compound & symmetry & theory & remark & result \\
\hline
ScGa3Al2N6 & P-4m2 & PET-OMAD-S (machine-learned potential) & - & conventional cell volume 138.2 Å³; number of atoms in the cell 12 \\
InCuPt & #216 & DFT (PBEsol) & - & conventional cell volume 207.5 Å³; number of atoms in the cell 12 \\
Mo$_{4}$WNb & #65 & SevenNet-l3i5 (machine-learned potential) & - & volume of the conventional unit cell 195.5 Å³; number of formula units Z 2; volume per atom 16.29 Å³ \\
cubic SmRh$_{3}$C (samarium rhodium carbide) & Pm$\bar{3}$m, #221 & r2SCAN meta-GGA & doubtful: the cell isn't fully relaxed & unit cell volume 73.58 Å³; number of formula units Z 1; volume per atom 14.72 Å³ \\
YbCsP & #129 & r²SCAN+rVV10 & - & unit-cell volume (Z = 2) 199.3 Å³ \\
In2Al5 & R-3m & DFT (PBE) & - & unit-cell volume (hexagonal axes, Z = 3) 416.3 Å³ \\
Ga$_{2}$Sb$_{2}$Se$_{3}$Te$_{3}$ & #12 & DFT-LDA & - & unit cell volume (20 atoms) 533.1 Å³; volume per atom 26.66 Å³ \\
Sn$_{2}$Rh & #140 & r2SCAN meta-GGA & - & conventional cell volume (Z = 4) 236.4 Å³ \\
GaInFeMn & #47 & SevenNet-l3i5 (machine-learned potential) & doubtful: it relaxed to a cell whose proportions differ from the given one's by over 8% & unit cell volume (Z = 1) 60.71 Å³ \\
La3BiO4Br4 & Pmm2 & r²SCAN+rVV10 & - & cell volume V 253.9 Å³; number of atoms in the cell 12 \\
BaCd$_{2}$P$_{2}$ & #139 & DFT-LDA & - & unit cell volume 229.9 Å³; number of formula units Z 2 \\
ThBeN$_{2}$ & #166 & r²SCAN+rVV10 & - & cell volume V (hexagonal axes) 196.2 Å³; number of formula units Z 3; volume per atom 16.35 Å³ \\
AlAuTi & #71 & EAM (force field) & - & conventional cell volume 215.7 Å³; number of atoms in the cell 12 \\
CuAg$_{4}$La$_{5}$ & #123 & PET-MAD-S 1.6 (machine-learned potential) & - & unit cell volume 265.3 Å³; number of atoms in the cell 10 \\
RbCsTe & #189 & HSEsol & - & volume of the conventional unit cell (9 atoms) 424.8 Å³ \\
HgTe & #186 & Stillinger-Weber (force field) & - & cell volume V 269.6 Å³; number of atoms in the cell 8 \\
ScRb$_{3}$Br$_{6}$ & #148 & SevenNet-0 (machine-learned potential) & - & volume of the conventional unit cell (hexagonal axes, Z = 3) 1193 Å³; volume per atom 39.77 Å³ \\
ZnAlMn$_{2}$ & #123 & HSE06 hybrid DFT & doubtful & unit cell volume (4 atoms) 62.17 Å³ \\
PdNi$_{2}$Mg$_{8}$ & #12 & r2SCAN meta-GGA & - & conventional cell volume 384.3 Å³; number of atoms in the cell 22 \\
Ba3FeWN5 & Pmma & r2SCAN meta-GGA & - & volume of the conventional unit cell 401.0 Å³; number of formula units Z 2 \\
NiMn$_{2}$Ge & #123 & r2SCAN meta-GGA & - & volume of the unit cell 52.32 Å³; number of formula units Z 1 \\
monoclinic CsAuBr2Cl & Cm, monoclinic & DFT (PBEsol) & - & volume of the unit cell 636.9 Å³; number of atoms in the cell 20 \\
HfMg & #166 & r²SCAN+SOC & - & volume of the conventional unit cell (hexagonal axes) 130.5 Å³; number of atoms in the cell 6; volume per atom 21.75 Å³ \\
SiO$_{2}$ & #70 & MACE-MPA-0 (machine-learned potential) & - & volume of the conventional unit cell (48 atoms) 672.7 Å³ \\
MgCa$_{3}$N & #221 & HSE06 hybrid DFT & - & conventional cell volume (5 atoms) 125.6 Å³; volume per atom 25.12 Å³ \\
RbMg2Se2Br & Imm2 & r²SCANh & - & unit-cell volume 366.4 Å³; number of formula units Z 2 \\
breithauptite (NiSb) & P63/mmc & PET-MAD-S 1.6 (machine-learned potential) & - & unit-cell volume 68.34 Å³; number of formula units Z 2 \\
Sc$_{2}$SbSe & #166 & r2SCAN meta-GGA & - & unit cell volume (hexagonal axes, Z = 3) 274.1 Å³ \\
Pb$_{4}$AuPt$_{3}$ & #164 & r2SCAN meta-GGA & - & unit cell volume 185.8 Å³; number of formula units Z 1 \\
ScLiSiO$_{4}$ & #31 & r2SCAN meta-GGA & - & unit cell volume 158.1 Å³; number of atoms in the cell 14; volume per atom 11.29 Å³ \\
LaBiO2Cl2 & P21/m & r2SCAN meta-GGA & - & unit cell volume (Z = 2) 233.9 Å³ \\
Sn$_{8}$CaBa$_{15}$O$_{32}$ & #8 & r²SCANh & - & unit-cell volume 1811 Å³; number of formula units Z 2 \\